Calculated properties

## Cs₂Sb (I4/m)
HSE results
calculated lowest direct bandgap: 0.44 eV

## CaBe2Sb2 (P-3m1)
r2SCAN+rVV10 results
cell volume per atom: 21.9 Å³ per atom

## Li₃Y₃PbBi₂ (P6̄m2)
r²SCAN results
cell volume per atom: 24.1 Å³ per atom

## CsKZrF₆ (F4̄3m)
r²SCAN results
magnetic moment: 0.00 μ_B/atom

## LaBi2Te2I5 (C2/m)
HSE06+D3 results
formation enthalpy: -0.87 eV atom⁻¹

## CsAc₂CuTeS₃ (Cmcm)
r²SCAN results
cell volume per atom: 32.5 Å³ per atom

## PbSb2O6-type strontium metaantimonate
r²SCAN results
crystallographic density Dx: 5.42 g/cc
formation energy with respect to competing phases: -104 meV/atom
E_coh per atom: 4.74 eV atom⁻¹

## ordered KI₀.₇₅Br₀.₂₅ (Pm3̄m)
r2SCAN+rVV10 results
calculated lowest direct bandgap: 4.64 eV

## anhydrous calcium sulfate (CaSO₄) (I4₁/a)
evGW0 results
calculated energy gap: 10.20 eV

## calcite-type magnesium carbonate
MS2 results
hole effective mass (harmonic mean over directions): 3.155 mₑ

## potassium tetrasilicate (K₂Si₄O₉) (P2₁2₁2₁)
r²SCAN results
crystallographic density Dx: 2.73 g/cc
formation energy with respect to competing phases: 48 meV/atom
E_coh per atom: 5.88 eV atom⁻¹
lab value: K2Si4O9 (phase not stated): density = 2.335 g/cm³

## Sr₄Mn₃O₉ (I4mm)
r2SCAN+U results
maximum on-site magnetic moment: 3.12 μB
volume magnetization μ0M: 0.00 T
min(E_non-FM) − EFM: -40 meV per magnetic atom

## ZrSiC₂ (P3m1)
GGA-PBEsol results
Hill shear modulus: 53.45 GPa
Young's modulus E in the Hill approximation: 144.7 GPa
elastic stiffness c11: 272.9 GPa
elastic stiffness c12: 96.76 GPa
elastic stiffness c13: 132.4 GPa

## HfTaNb₂N₄ (P4mm)
r²SCAN results
formation enthalpy: -1.29 eV atom⁻¹

## YbMgGe (Pnma)
r2SCAN, harmonic results
upper-to-lower edge frequency ratio of the lowest phonon band gap (r2SCAN, 1 if no gap): 1.2
max. phonon freq. (r2SCAN): 265 cm^-1
lowest Γ-point optical phonon frequency (r2SCAN, negative if imaginary): 66 cm^-1
germanium phonon band centre ωav (r2SCAN): 137 cm^-1
r2SCAN rms vibrational amplitude of Ge per Cartesian direction at 298 K: 0.089 Å
r2SCAN rms vibrational amplitude of Ge per Cartesian direction at 0 K: 0.0433 Å

## AgCuThTe₃ (Cmcm)
r2SCAN+rVV10 results
lowest optical phonon frequency ω_opt(Γ): -45 cm^-1
highest phonon frequency: 166 cm^-1